First-principles data

Formula	Symmetry	Case	Method	Result
Co₅AlIn₂	I4/mmm, tetragonal	-	PBEsol+DMFT	maximum PM-phase persistent d-shell moment 1.782 μB; largest equal-time local magnetic moment of any d shell 1.947 μB
TaV₂	Cmmm, orthorhombic	-0.8% uniaxial deformation along [100]	PBEsol+DMFT	maximum PM-phase persistent d-shell moment 0.435 μB; largest equal-time local magnetic moment of any d shell 1.931 μB; quasiparticle mass renormalisation 1.300